Computed values

compound, symmetry, system, theory, remark, result
KV(SO4)2, R-3, 300 K, r2SCAN+U, -, lattice thermal conductivity (k_L) 2.4 W/(m K); monoisotopic lattice thermal conductivity 2.4 W/(m K); κ_ph with boundary scattering for 100 nm grains 2.1 W/(m K); phonon thermal diffusivity D_ph 1.2 mm²/s; constant-volume volumetric heat capacity ρc_v 2.06 MJ/(m³ K); mode-heat-capacity-weighted average anharmonic linewidth as a percentage of frequency 2.8
In3GaS4Te2, Cm, -, PET-OMat-S (machine-learned potential), -, Hill shear modulus 11.42 GPa; Young's modulus E in the Hill approximation 27.95 GPa; Poisson's ratio (Voigt–Reuss–Hill average) 0.224; aggregate compressional wave velocity V_P 2.735 km s⁻¹; aggregate shear-wave velocity V_S 1.632 km s⁻¹; Debye temperature from elastic constants 171.4 K
RuO2(100)/Co2FeAl(110) interface, -, -, r2SCAN+rVV10, -, minimum atom–atom distance between film and substrate 1.82 Å
Y2PtAl6, P-3m1, -, DFT-r2SCAN, -, spectral extent of optical hyperbolicity 0.00 eV; mean imaginary part of the interband dielectric function from 800 to 2500 nm 40
ScOBr, Pmmn, -, r2SCAN+rVV10, -, bulk modulus 39 GPa
SrTiGeO5, P21/c, 600 K, DFT-r2SCAN, -, a-axis phonon thermal conductivity κ_ph 2.6 W/(m K); κ_ph ∥ b 2.2 W/(m K); κ_ph ∥ c 2.2 W/(m K)
InAlI4, P21/m, "neutral I vacancy defect (site 1 of 6), 24-atom cell, μ_i = μ_i(pure element)", rVV10, -, E_f 2.81 eV
Sn2GeTe3, P3m1, temperature: 300, r2SCAN+rVV10, -, "r2SCAN Boltzmann-transport lattice thermal conductivity κ_l along the best-conducting direction at 300 K 1.52 W/(m K); isotopically pure average lattice thermal conductivity at 300 K (r2SCAN, BTE) 1.39 W/(m K); r2SCAN BTE 4ph share of heat-carrying phonon scattering at T = 300 K 17.5 %; cutoff MFP giving half of the total lattice thermal conductivity at 300 K by the BTE with the r2SCAN meta-GGA 5.9 nm; lattice thermal conductivity κ_a at 300 K from r2SCAN BTE calculations 1.52 W/(m K); b-axis lattice thermal conductivity at 300 K from the Boltzmann transport equation with r2SCAN 1.52 W/(m K)"
Ba3Cu4P2, P-3m1, (10-13) surface plane, r2SCAN+rVV10, -, work function 2.52 eV
BaMn2Fe4O11, Cc, -, DFT-HSE06, -, theoretical energy gap 2.47 eV
Ti8C5(01-12)/SrS(100) interface, -, -, r2SCAN+rVV10, this method failed a lab check: work of separation, work of separation (WoS) 0.997 J m⁻²
HfNbAs2Te2, Imm2, -, DFT-r2SCAN, -, main component V_zz of the EFG tensor at Hf 15.1 ×10²¹ V/m²; asymmetry parameter of the electric field gradient at Hf 0.85; unsigned quadrupole coupling constant (QCC) of Hf 1229 MHz; frequency of the uppermost Hf NQR line 243 MHz; main component V_zz of the EFG tensor at Nb -5.95 ×10²¹ V/m²; asymmetry parameter of the electric field gradient at Nb 0.73